At the DFT (r2SCAN) level, tetragonal Pd2CuAl (space group P4/mmm, No. 123) (remark: metallic, and in good metals electrons carry most of the heat) shows a K/μ of 2.40, a longitudinal elastic wave velocity (vl) of 5.44 km/s, a S-wave velocity VS of 2.81 km/s, a vm of 3.15 km/s, a θ_Debye of 393 K and a minimum lattice contribution to the thermal conductivity of 1.1 W m-1 K-1.
At the rSCAN level, B1 scandium monoselenide (ε_biax = -4.5% in the (111) plane) shows an average DOS within approximately ±0.2 eV of the Fermi level of 0.541 states/eV per atom, a Fermi-surface average of vF of 6.646 10⁵ m/s, an elastic strain energy of 30.07 meV/atom and a mean biaxial stress (tension positive) of -5.373 GPa.
At the DFT (r2SCAN) level, tetragonal YPd2Sn2 (space group P4/nmm, No. 129) shows a ΔHf of -0.73 eV/atom.
At the DFT (r2SCAN) level, Be2SnGeAs4 (space group I-4) shows an average vibrational frequency of the beryllium atoms of 469 1/cm, an average vibrational frequency of the tin atoms of 145 1/cm, an average vibrational frequency of the germanium atoms of 193 1/cm and an average vibrational frequency of the arsenic atoms of 179 1/cm.
According to DFT (r2SCAN), orthorhombic Ca2RhIrN2 (space group Pmmm, No. 47) has a L* of 73, an a* of 7, a b* coordinate in CIELAB colour space of -2 and a C* of 7.
At the r2SCAN+SOC level, NbRu3Si4 (space group R3) shows a ΔHf of -0.55 eV/atom.
At the DFT (r2SCAN) level, KH (space group Fm-3m) shows a one-dimensional rms displacement of K atoms at 0 K of 0.068 Å and a one-dimensional rms displacement of H atoms at 0 K of 0.171 Å.
At the r2SCAN + spin-orbit coupling level, electrons in the conduction band of triclinic ordered LaSe1.75S0.25 (space group P1, No. 1) (remark: The undoped crystal's own electrons and holes change the coefficient by 10 μV/K or more up to 10¹⁹ per cm³ at 600 K and up to 10¹⁹ at 900 K, and the second set's often at heavier doping and lower temperature too. Those values, of which some even have their sign reversed, hang on the gap, and on giving electrons and holes the same relaxation time. r2SCAN usually makes a gap too narrow) shows a maximum S²σ/τ at room temperature of 2.8 ×10¹⁰ W/(m K² s), a maximum S²σ/τ at 600 K of 7.7 ×10¹⁰ W/(m K² s) and a maximum S²σ/τ at 900 K of 13 ×10¹⁰ W/(m K² s).
According to hybrid DFT (HSE06), monoclinic YSb3Se6 (space group P2_1/m, No. 11) has a calculated Eg^dir of 1.22 eV.
At the DFT (r2SCAN) level, Hg5S4Te (space group R3m) shows a mass per unit volume of 7.517 g/cm^3, a nearest-neighbor distance averaged over all atoms of 2.589 Å, an a-axis length of 4.277 Å, a cell parameter along the c axis of 52.65 Å and an average Hg-site bond length (4 nearest neighbors) of 2.628 Å.
According to DFT (r2SCAN), tetragonal ordered Ga0.8Al0.2P (space group I-4m2, No. 119) (at a pressure of 6 GPa) has a median optical transition energy E_med of 5.184 eV.
According to r2SCAN+U+rVV10, trigonal CeMnBr6 (space group P-31m, No. 162) has an unsigned quadrupole coupling constant (QCC) of Br of 98.1 MHz and a position of the highest-frequency peak in the bromine NQR spectrum of 53.4 MHz.
At the PBEsol+DMFT level, rhombohedral MnPd2Al4 (space group R-3m, No. 166) shows a largest paramagnetic-state d-shell local moment at long times of 2.113 μB and a max. d-shell μ_inst of 2.663 μB.
At the DFT (r2SCAN) level, Zr6Zn23Si (space group Fm-3m) shows an average atomic basin volume of zirconium from Bader analysis of 15.2 Å³, an average atomic basin volume of zinc from Bader analysis of 15.1 Å³ and an average atomic basin volume of silicon from Bader analysis of 22.5 Å³.
At the r2SCAN+rVV10 shifted to the HSE06 gap level, monoclinic AgHgBr2Cl (space group P2_1/m, No. 11) shows a calculated absorption onset relative to the band gap of 0.14 eV, a photon energy hν at the 10 per micron onset of direct absorption of 2.89 eV, an absorption coefficient at 589 nm from direct transitions of 2.3 per μm and a photovoltaic efficiency limit of a 0.5 μm film from direct optical transitions of 22.9 %.
At the DFT (r2SCAN) level, orthorhombic Nb2WAu (space group Cmmm, No. 65) shows an orbital-resolved DOS at EF for Nb 4d (eV⁻¹ per Nb atom) of 0.69, an orbital-resolved DOS at EF for W 5d (eV⁻¹ per W atom) of 0.43 and an orbital-resolved DOS at EF for Au 5d (eV⁻¹ per Au atom) of 0.13.
According to hybrid DFT (HSE06), rhombohedral CaFe2O(BO3)2 (space group R32, No. 155) has a calculated Eg^dir of 4.50 eV.
According to DFT (PBEsol), ZrNiSi2 (space group P4/nmm) has a minimum optical phonon frequency ω_min at the Γ point (imaginary modes negative) of 148.1 1/cm, a 300 K lattice-scattering resistivity in the basal plane of 19.91 uOhm cm, a c-axis ρe-ph at room temperature of 35.48 uOhm cm, a λ of 0.275 and an electron MFP at room temperature of 6.774 nm.
According to hybrid DFT (HSE06), trigonal InCrTeO6 (space group P-31c, No. 163) has a calculated Eg^dir of 3.17 eV and a calculated fundamental gap including spin–orbit effects of 2.97 eV.
At the SevenNet-0 (machine-learned potential) level, tetragonal EuAgTeF (space group P4/nmm, No. 129) (lattice parameters set to EuAgSeF values) (remark: without LO-TO splitting) shows an ω_max(Γ) of 269 1/cm.
According to HSE06 + spin-orbit coupling, the GaSb/In0.5Al0.5As0.5Sb0.5 interface (substrate: GaSb(001)) has a conduction-band offset (In0.5Al0.5As0.5Sb0.5 minus GaSb) of -0.057 eV, a valence-band offset (GaSb minus In0.5Al0.5As0.5Sb0.5) of 0.502 eV, a calculated bandgap of GaSb of 0.589 eV and a calculated bandgap of In0.5Al0.5As0.5Sb0.5 of 1.034 eV.
At the r2SCAN+rVV10 with HSE06 band edges level, In on Cd's site in MgCd3Se4 (space group P-43m) (in the growth that favours it most) shows a defect formation energy with EF halfway between the VBM and CBM of -0.39 eV.
According to DFT (r2SCAN), full-Heusler Co2FeAl has a mass per unit volume of 7.36 g/cm^3, a ΔE vs. competing phases of -8 meV/atom, a crystal binding energy relative to isolated atoms of 4.82 eV/atom and a density of states at the Fermi level of 0.23 per eV per atom.
According to DFT (r2SCAN), tetragonal TaW2N (space group P4/nmm, No. 129) (remark: with spin-orbit coupling) has a ΔE vs. competing phases of 71 meV/atom.
At the SevenNet-l3i5 (machine-learned potential) level, monoclinic molybdenum diphosphide (space group C2/m, No. 12) shows an atomic volume of 14.9 A^3/atom.
According to DFT (r2SCAN), hexagonal Ca3MgAl3Ge2 (space group P-62m, No. 189) has a plasma frequency of 3.09 eV, a square root of the mean-square Fermi velocity of 5.34 ×10⁵ m/s, a ρλ of 29.5 ×10⁻¹⁶ Ω m², a plasma frequency along the direction where it is lowest of 3.07 eV, a ħω_p (max) of 3.14 eV and a product of resistivity and electron mean free path along the most favourable axis of 26.0 ×10⁻¹⁶ Ω m².
According to MACE-MPA-0 (machine-learned potential), BaPt2Zn4 (space group I4/mmm) has a minimum optical phonon frequency ω_min at the Γ point (imaginary modes negative) of 37.47 1/cm.
According to GAM, rhombohedral KBiSeTe (space group R3m, No. 160) has a minimum optical phonon frequency ω_min at the Γ point (imaginary modes negative) of 30.68 1/cm.
At the DFT (PBEsol) level, S replacing Br (site 2 of 3) in monoclinic potassium hexabromotellurate (space group P2_1/c, No. 14) (1 out of 24) shows a ΔE_sub of 2.23 eV.
At the DFT (r2SCAN) level, orthorhombic Y3Ni3Zn (space group Cmcm, No. 63) shows a Ni–Ni nearest-neighbor distance of 2.45 Å, a shortest Ni–Zn bond length of 2.52 Å and a shortest Y–Ni bond length of 2.78 Å.
According to r2SCAN and r2SCAN+rVV10, monoclinic Cd3Te2Se (space group Cc, No. 9) (remark: signs depend on the cell's orientation) has a Pockels coefficient r33 of 5.84 pm/V, a Pockels coefficient r21 of 4.14 pm/V, a Pockels coefficient r11 of -4.13 pm/V, a Pockels coefficient r62 of 4.12 pm/V, a Pockels coefficient r42 of -2.92 pm/V and a Pockels coefficient r23 of -2.90 pm/V.
According to r2SCAN+U, weberite-type Ba2U2O7 has an atomic volume of 17.4 A^3/atom.